Formula  Symmetry  Method  Unit cell volume (4 atoms) [Å³]
MgTaRu$_{2}$  P4/mmm, #123  LDA  59.21